MnFeCo2 [P4/mmm] was studied in r2SCAN, where its largest atomic moment equals 3.12 μB, its magnetisation equals 2.30 T, its size of the spin polarisation at Fermi level equals 46 % and its lead of parallel spins over the best other order equals 191 meV per magnetic atom.
Al5O3N3 [Pmm2] was studied in r2SCAN, where its rms displacement at 298 K (Al, a) equals 0.060 Å, its rms displacement at 298 K (Al, b) equals 0.062 Å, its rms displacement at 298 K (Al, c) equals 0.064 Å, its rms displacement at 298 K (O, a) equals 0.079 Å, its rms displacement at 298 K (O, b) equals 0.070 Å and its rms displacement at 298 K (O, c) equals 0.076 Å.
Within r²SCAN+rVV10, cubic ZnTe (110)/orthorhombic LaYO3 (001) is found to have a work of separation of 1.24 J/m² and a shortest distance across of 1.94 Å.
NbNiPd [Cmcm] was studied in r2SCAN, where its field gradient Vzz (Nb) equals 5.28 ×10²¹ V/m², its field gradient's asymmetry (Nb) equals 0.15, its quadrupole coupling size (Nb) equals 40.8 MHz, its highest NQR line (Nb) equals 6.79 MHz, its field gradient Vzz (Ni) equals -1.51 ×10²¹ V/m² and its field gradient's asymmetry (Ni) equals 0.32.